DFT results

TASK run on BeAl2SiAs4 (space group I-42m) finished: calculated excess of the least direct gap over the band gap in TASK = 0.00 eV
TASK run on AlGa2N3 (space group Imm2, orthorhombic) finished: calculated excess of the least direct gap over the band gap in TASK = 0.00 eV
TASK run on pyrochlore O7Pr2Sn2 (remark: 4f levels left out) finished: calculated excess of the least direct gap over the band gap in TASK = 0.00 eV
TASK run on In2Mg2S4Se (space group P-3m1, trigonal) finished: calculated excess of the least direct gap over the band gap in TASK = 0.00 eV